First-principles data

compound	space group	functional	remark	result
hexagonal NaZr4Se5	P63/mmc	r2SCAN	-	volume of the unit cell 418.8 Å³; number of formula units Z 2
rhombohedral CoF3	R-3c	PBEsol	doubtful	volume of the unit cell (hexagonal axes, Z = 6) 268.2 Å³
tetragonal AlW8	I4/mmm	r2SCAN	-	volume of the unit cell (18 atoms) 284.8 Å³
tetragonal CuSn3	P4/mmm	PBEsol	-	volume of the unit cell 88.69 Å³; number of atoms in the cell 4
monoclinic Sb8Se3S9	Pm	PBE+D3(BJ)	-	volume of the unit cell 482.5 Å³; number of formula units Z 1
orthorhombic SrRhO3	-	PBEsol	-	volume of the unit cell 260.8 Å³; number of formula units Z 4
tetragonal CaPdRhGe2	I-4m2	MS-B86bl	-	volume of the unit cell 182.9 Å³; number of formula units Z 2
rhombohedral Ni3S2	R32	r2SCAN	-	volume of the unit cell (hexagonal axes, 15 atoms) 197.0 Å³; volume per atom 13.13 Å³
tetragonal ZrS2	I4/m	GFN1-xTB (tight binding)	-	volume of the unit cell (Z = 8) 645.0 Å³
rhombohedral NaBaLa3O6	R-3c	r2SCANh	-	volume of the unit cell (hexagonal axes) 1028 Å³; number of atoms in the cell 66
rhombohedral PbSi4C3Ge2	R3m	rev-vdW-DF2	-	volume of the unit cell (hexagonal axes, Z = 3) 459.7 Å³
monoclinic Mn3Fe2Co	Cm	PBEsol	-	volume of the unit cell (12 atoms) 128.3 Å³
monoclinic La16Mo7TeO48	Cm	HSE06	-	volume of the unit cell (Z = 2) 2324 Å³
orthorhombic LuGeSi	Cmcm	HSE06	-	volume of the unit cell 232.6 Å³; number of formula units Z 4
monoclinic C4H7BrAtNS2	Cc	PBEsol	doubtful: the cell isn't fully relaxed	volume of the unit cell 943.3 Å³; number of atoms in the cell 64; volume per atom 14.74 Å³
cubic RhAg	Pm-3m	HSE06	-	volume of the unit cell (Z = 1) 31.45 Å³
monoclinic Fe2Co2Ni5Au3	Cm	MACE-MPA-0 (machine-learned potential)	-	volume of the unit cell 311.4 Å³; number of atoms in the cell 24
tetragonal AgFeO2	I-42d	HISS	-	volume of the unit cell 221.6 Å³; number of formula units Z 4
TaMoSSe3	P3m1	PBE+D3(BJ)	-	volume of the unit cell 119.4 Å³; number of formula units Z 1
monoclinic MnFeF5	C2/c	r2SCAN+U	-	volume of the unit cell (Z = 4) 369.0 Å³
monoclinic Ge2Se3	P21	r2SCAN+rVV10	-	volume of the unit cell 296.8 Å³; number of formula units Z 2; volume per atom 29.68 Å³
orthorhombic PtNiSi2	Pmc21	PET-OMat-S (machine-learned potential)	-	volume of the unit cell (8 atoms) 109.6 Å³
monoclinic KFeO2	C2/c	r2SCAN+U	-	volume of the unit cell (Z = 4) 283.0 Å³
rhombohedral ordered In0.5Ga0.25Al0.25As	R3m	LDA	-	volume of the unit cell (hexagonal axes) 597.4 Å³; number of atoms in the cell 24; volume per atom 24.89 Å³
tetragonal FePtPd6	P4/mmm	PBEsol	-	volume of the unit cell 114.4 Å³; number of atoms in the cell 8; volume per atom 14.31 Å³
tetragonal Ti3Si2	P4/mbm	SG4	-	volume of the unit cell (Z = 2) 148.4 Å³; volume per atom 14.84 Å³
BeZnSTe	R3m	r2SCAN	-	volume of the unit cell (hexagonal axes, 12 atoms) 256.5 Å³
cubic TiS2	Fd-3m	r2SCAN+rVV10	-	volume of the unit cell 926.4 Å³; number of atoms in the cell 48
tetragonal Pt2Cu5Ni	I4/mmm	BEEF-vdW	-	volume of the unit cell (16 atoms) 209.5 Å³
trigonal Cu2Al3	P-3m1	PBEsol	-	volume of the unit cell 72.71 Å³; number of atoms in the cell 5; volume per atom 14.54 Å³
orthorhombic La2Se2S	Pnma	HSE06	-	volume of the unit cell 540.6 Å³; number of formula units Z 4; volume per atom 27.03 Å³
InAl2P2As	I-4m2	r2SCAN	-	volume of the unit cell (12 atoms) 275.5 Å³